Computed values

tetragonal La3Si6N11 in P4bm by r2SCAN meta-GGA → entropy of lattice vibrations at 50 K 16 J/(mol K), entropy of lattice vibrations at 100 K 62 J/(mol K), entropy of lattice vibrations at 200 K 174 J/(mol K), entropy of lattice vibrations at 298 K 282 J/(mol K), entropy of lattice vibrations at 600 K 546 J/(mol K), entropy of lattice vibrations at 1000 K 778 J/(mol K)
rhombohedral SrSnTe2 in R-3m by r²SCAN+rVV10 → entropy of lattice vibrations at 50 K 40.0 J/(mol K), entropy of lattice vibrations at 100 K 92.8 J/(mol K), entropy of lattice vibrations at 200 K 156.8 J/(mol K), entropy of lattice vibrations at 298 K 195.6 J/(mol K), entropy of lattice vibrations at 600 K 264.8 J/(mol K), entropy of lattice vibrations at 1000 K 315.6 J/(mol K)
tetragonal RuRhGa2 in P4/mmm by GGA-PBEsol → lowest optical phonon frequency at Γ (imaginary shown as negative) 94.68 1/cm, mean coefficient of linear thermal expansion at T = 300 K 10.19 ppm/°C, Gruneisen gamma at 300 K 2.304, constant-pressure heat capacity at 300 K 96.96 J/(mol K), entropy at 298.15 K 127.64 J/(mol K)
HfTiRhAg3 in P4mm by PBEsol+DMFT → Sommerfeld coefficient γ 22.002 mJ/(mol K²)
tetragonal TaVGe in P4/nmm by PBEsol+DMFT → Sommerfeld coefficient γ 4.392 mJ/(mol K²)
cubic Co2GaAl in Fm-3m by PBEsol+DMFT → Sommerfeld coefficient γ 5.580 mJ/(mol K²)
rhombohedral CaHgO2 in R-3m by GGA-PBEsol → entropy at 298.15 K 109.88 J/(mol K)
orthorhombic La12Ga9Ge11 in Amm2 by r2SCAN meta-GGA → E_above_hull 16 meV per atom, E_coh per atom 4.47 eV atom⁻¹, density of states at the Fermi level 0.37 per eV per atom, unenhanced Sommerfeld coefficient γ 27.8 mJ/(mol K²), ρ 6.64 g/cm³
orthorhombic Cr2MnAl in Immm by r2SCAN meta-GGA → E_above_hull 45 meV per atom, E_coh per atom 3.57 eV atom⁻¹, density of states at the Fermi level 0.67 per eV per atom, unenhanced Sommerfeld coefficient γ 6.36 mJ/(mol K²), ρ 5.55 g/cm³
monoclinic Sr2Rh2Zn3 in C2/m by r2SCAN meta-GGA → E_above_hull 2 meV per atom, E_coh per atom 3.12 eV atom⁻¹, density of states at the Fermi level 0.44 per eV per atom, unenhanced Sommerfeld coefficient γ 7.21 mJ/(mol K²), ρ 6.49 g/cm³
VW2Se4Te2 in P3m1 by PBEsol+DMFT → Sommerfeld coefficient γ 25.425 mJ/(mol K²)
Heusler Pd2MnAl in Fm-3m by r2SCAN meta-GGA → entropy of lattice vibrations at 50 K 13.6 J/(mol K), entropy of lattice vibrations at 100 K 44.8 J/(mol K), entropy of lattice vibrations at 200 K 97.6 J/(mol K), entropy of lattice vibrations at 298 K 134.0 J/(mol K), entropy of lattice vibrations at 600 K 201.2 J/(mol K), entropy of lattice vibrations at 1000 K 252.0 J/(mol K)